formula	symmetry	theory	B<sub>0</sub> [GPa]
CdHg<sub>4</sub>S<sub>5</sub>	I-4m2	r²SCAN+rVV10	62
Pt<sub>4</sub>HfLa<sub>2</sub>Si<sub>3</sub>	P-4m2	r2SCAN	145
Nb2Cu	P4/nmm	r2SCAN	175
PdSc<sub>6</sub>Sb<sub>2</sub>	P-62m	r2SCAN	79